First-principles data

1. Li2ZnGe (space group F-43m): HSE06 hybrid DFT calculated band gap 0.36 eV
2. rhombohedral GeV(BO3)2 (space group R-3): r²SCAN+U hole mass (in the ab plane) 15 m_e
3. hexagonal Rb3TeSe (space group P-6): r²SCAN+rVV10 shifted to the HSE06 gap calculated onset above band gap 1.34 eV, onset of direct absorption at 10 per μm 4.06 eV, direct absorption at 589 nm 0.00 per μm, efficiency of an ideal solar cell 0.5 μm thick by direct absorption 5.5 %
4. Pt4SiB (space group C2/m): r2SCAN meta-GGA elastic constant (C44) 17.0 GPa, elastic constant (C55) 27.4 GPa, elastic constant (C66) 38.9 GPa, elastic constant (C15) 35.9 GPa, elastic constant (C25) 23.7 GPa, elastic constant (C35) -13.7 GPa
5. Ag3TaTe2Se2 (space group Cmm2), at 300 K: r²SCAN+rVV10 frequency below which heat is carried in 100 nm grains (50%) 23 cm-1, frequency below which heat is carried in 100 nm grains (90%) 47 cm-1
6. In0.75Ga0.25As/AlSb on In0.875Al0.125As(001): HSE06+SOC electron barrier from the first layer into the second 1.264 eV, hole barrier from the first layer into the second -0.259 eV, calculated first layer's gap 0.330 eV, calculated second layer's gap 1.334 eV
7. 2H-SrNiO3, biaxially strained by +0.8% in the (11-20) plane: DFT (PBEsol) energy relative to the unstrained cell 1.087 meV/atom, mean in-plane stress, positive in tension 1.840 GPa
8. monoclinic Ca5MgS6 (space group C2/m): r2SCAN meta-GGA highest phonon frequency 362 cm-1, highest longitudinal phonon frequency at gamma 362 cm-1, mean phonon frequency 203 cm-1, Debye temperature of the mean phonon frequency 388 K, widest phonon gap 0 cm-1, zero point energy 37.7 meV/atom